Calculated properties

| crystal | space group | theory | unit cell volume [Å³] | number of atoms in the cell |
|---|---|---|---|---|
| TiVO4 | P212121 | HSEsol | 243.7 | 24 |